Computed values

compound	symmetry	functional	result
Bi₂Te₃	P2₁/m, no. 11	r²SCAN+D4	cell volume V (Z = 2) 365.5 Å³
NaTaOH₃	P-1, no. 2	PBE	cell volume V 141.3 Å³; number of formula units Z 2
PtAu₃	P-6m2, no. 187	PBEsol	cell volume V (Z = 1) 65.92 Å³; volume per atom 16.48 Å³
Ti₄AlC₂Te	P-6m2, no. 187	PBEsol	cell volume V 113.7 Å³; number of atoms in the cell 8; volume per atom 14.21 Å³
Ba₂Cu₂RhF₁₂	P-1, no. 2	r²SCAN+U	cell volume V (Z = 1) 230.7 Å³
Ba2SrRuS6	I4/m	MACE-MPA-0 (machine-learned potential)	cell volume V 514.0 Å³; number of atoms in the cell 20; volume per atom 25.70 Å³
Ca₂Cu	Pnma, no. 62	r²SCAN+rVV10	cell volume V 361.2 Å³; number of atoms in the cell 12; volume per atom 30.10 Å³
TiNb6	I4/mmm	PBEsol	cell volume V (Z = 2) 242.0 Å³; volume per atom 17.28 Å³
Zn₃HgV₄O₁₄	C2, no. 5	PBEsol	cell volume V 557.4 Å³; number of formula units Z 2; volume per atom 12.67 Å³
MgCu2-type SrAl₂	-	PBEsol	cell volume V (24 atoms) 551.9 Å³; volume per atom 23.00 Å³
Sn₅Si₃	P-43m, no. 215	PET-OMat-S (machine-learned potential)	cell volume V 240.4 Å³; number of formula units Z 1
Pt₂Ge	I4/mmm, no. 139	r²SCAN	cell volume V (6 atoms) 99.66 Å³